Simulation summary

With r2SCAN meta-GGA, we obtain for VSe in P63/mmc (+2.4% biaxial strain in the (10-10) plane, other dimensions held) (remark: not the ground state) a net spin moment of 1.5 μB per atom.

With r2SCAN+rVV10, we obtain for PrRhI in #164 (remark: 4f moments left out) a net spin moment of 0.0 μB per atom.

Calculations on Y<sub>2</sub>Co<sub>4</sub>InGe<sub>3</sub> in #115 with r2SCAN meta-GGA yield a net spin moment of 0.0 μB per atom.

With r2SCAN meta-GGA, we obtain for defect chalcopyrite ZnGa2S4 in I-4 a net spin moment of 0.0 μB per atom.

With r2SCAN meta-GGA, we obtain for Ti2NiPt2CuZn2 in P-4m2 a net spin moment of 0.0 μB per atom.

With HISS, we obtain for AgCuF<sub>6</sub> in #149 a net spin moment of 0.0 μB per atom.

Calculations on HfFe in #221 with r2SCAN meta-GGA yield a net spin moment of 0.0 μB per atom.

With r2SCAN+U, we obtain for LaNi<sub>2</sub>O<sub>4</sub> in #15 a net spin moment of 0.4 μB per atom.